In2Al2NAs3 (P-4m2) was studied in GFN1-xTB (tight binding), where its unit cell volume equals 167.6 Å³, its number of formula units Z equals 1 and its volume per atom equals 20.95 Å³.
Gd2OsO7 (P-1, no. 2) was studied in r2SCAN meta-GGA, where its unit cell volume (20 atoms) equals 288.8 Å³.
NaCrO2 (C2/m) was studied in DFT (PBEsol), where its unit cell volume equals 80.11 Å³ and its number of atoms in the cell equals 8.
Within r2SCAN meta-GGA, BaPt4O8 (R-3m, no. 166) is found to have a unit cell volume (hexagonal axes) of 631.1 Å³, a number of atoms in the cell of 39 and a volume per atom of 16.18 Å³.
Within DFT-LDA, Ta3NbCo4Si4 (P-43m) is found to have a unit cell volume of 170.3 Å³ and a number of atoms in the cell of 12.
NaCa2Nb3N6 (C2/m, no. 12) was studied in r2SCAN meta-GGA, where its conventional cell volume (24 atoms) equals 287.3 Å³.
Within vdW-DF2, BaAg2Sn2 (Fmmm, no. 69) is found to have a cell volume of 617.3 Å³ and a number of atoms in the cell of 20.
Sc3Nb3Ru10B4 (Amm2, no. 38) was studied in r2SCAN meta-GGA, where its volume of the unit cell equals 540.4 Å³ and its number of formula units Z equals 2.
NaLiSe2 (P6_3/mmc, no. 194) was studied in DFT (PBEsol), where its volume of the unit cell equals 172.2 Å³ and its number of atoms in the cell equals 8.
Within r2SCAN meta-GGA, Sn3Si2 (R-3m, no. 166) is found to have a unit cell volume (hexagonal axes) of 861.4 Å³ and a number of atoms in the cell of 30.
CsKAuSb (P2_1/m, no. 11) was studied in r2SCAN meta-GGA, where its volume of the unit cell equals 304.2 Å³ and its number of formula units Z equals 2.
CePuAs2 (P4/mmm, no. 123) was studied in r2SCAN+rVV10, where its volume of the conventional unit cell equals 107.5 Å³ and its number of formula units Z equals 1.
Within vdW-DF-cx, Ca8GeSb (P4mm) is found to have a cell volume (Z = 1) of 352.0 Å³.
Within mBEEF, Rb2KAlF6 (P-3m1, no. 164) is found to have a volume of the conventional unit cell of 210.4 Å³ and a number of atoms in the cell of 10.
Within PET-OMat-S (machine-learned potential), α-Co is found to have a volume of the unit cell (2 atoms) of 21.58 Å³.
ScBi2AlGaN5 (Cm, no. 8) was studied in DFT (PBEsol), where its cell volume equals 292.5 Å³ and its number of formula units Z equals 2.